Calculated properties

Task: estimate the DFT (r2SCAN) result for BaAuZn3 (No. 107).
Answer: unit cell volume 221.7 Å³ and number of formula units Z 2

Task: estimate the DFT (r2SCAN) result for YTcO4Br (No. 12).
Answer: unit cell volume (28 atoms) 490.8 Å³

Task: estimate the DFT (r2SCAN) result for Ta2AsP (No. 187).
Answer: unit cell volume 66.19 Å³ and number of formula units Z 1

Q: What does DFT (r2SCAN) give for GeIrO4 (Pmma)?
A: The unit cell volume is 481.9 Å³ and the number of atoms in the cell is 48.

Task: estimate the MACE-MPA-0 (machine-learned potential) result for Ag5PO4Te (No. 129).
Answer: unit cell volume 374.4 Å³ and number of formula units Z 2

Q: What does GFN1-xTB (tight binding) give for Ga4PAs3 (No. 38)?
A: The unit cell volume is 377.9 Å³, the number of formula units Z is 2 and the volume per atom is 23.62 Å³.

Task: estimate the DFT-PBEsol result for C40 MoSi2.
Answer: unit cell volume (9 atoms) 119.4 Å³

Q: What does DFT (r2SCAN) give for TiTaCSi (No. 160)?
A: The unit cell volume (hexagonal axes, Z = 3) is 162.4 Å³.